Calculated properties

Crystal  Space group  Case  Theory  Result
InGa3BSb5  R3m  -  rMS-RPBEl  mean density of states in a window of roughly ±0.2 eV centred on EF 0.056 states/eV per atom
Mn6Ge2P  P-62m  spins ferromagnetic  HSE06  mean density of states in a window of roughly ±0.2 eV centred on EF 0.161 states/eV per atom; degree of spin polarisation around EF 33.12 %; maximum site-projected spin moment 3.772 μ_B
MoCo5Si4  P4/mmm  on the lattice of MoRu5Si4  MS-B86bl  mean density of states in a window of roughly ±0.2 eV centred on EF 0.367 states/eV per atom; degree of spin polarisation around EF 21.26 %; maximum site-projected spin moment 1.017 μ_B
Pt3TeS5  Cm  -  r²SCAN+rVV10  mean density of states in a window of roughly ±0.2 eV centred on EF 0.071 states/eV per atom